Calculated properties

crystal	space group	functional	net magnetic moment [μB per formula unit]
Al2MoO6	P42/mnm	r2SCAN+U	0.00